Computed values

crystal, space group, functional, remark, result
K₃Ga₃As₄O₁₂, "I4̄3d, #220", DFT (r2SCAN), -, cell volume (Z = 4) 1679 Å³
NbW₃O₈, "Fmmm, #69", r²SCAN+U, -, cell volume (Z = 8) 1131 Å³
Pt₁₂AlSn₁₁Te₁₂, "P1, #1", r²SCAN+rVV10, -, cell volume (Z = 1) 823.7 Å³; volume per atom 22.88 Å³
ZrTa3Al2C2, P3m1, PET-OMAD-S (machine-learned potential), -, cell volume 117.9 Å³; number of atoms in the cell 8
TiGeO₄, "I4₁md, #109", DFT (r2SCAN), -, cell volume (24 atoms) 237.1 Å³; volume per atom 9.880 Å³
Ga₂SnI₆, "R3, #146", HSE06+D3, -, cell volume (hexagonal axes) 1158 Å³; number of formula units Z 3
CsKAgSb, "Ama2, #40", GAM, -, cell volume (16 atoms) 686.5 Å³
TaTe₄I, "P1̄, #2", PET-OMAD-S+D3(BJ) (machine-learned potential), doubtful: it relaxed to a cell whose proportions differ from the given one's by over 8%, cell volume 334.2 Å³; number of atoms in the cell 12
cotunnite HfO₂, -, optB88-vdW, -, cell volume (Z = 4) 118.0 Å³
CdSn3O4, P4mm, PBE+D3(BJ), -, cell volume 141.1 Å³; number of formula units Z 1
Be4SiGe, R-3m, DFT (LDA), -, cell volume (hexagonal axes) 216.3 Å³; number of formula units Z 3
MgAlSnN₃, "Cc, #9", hybrid DFT (HSE06), -, cell volume (Z = 4) 301.4 Å³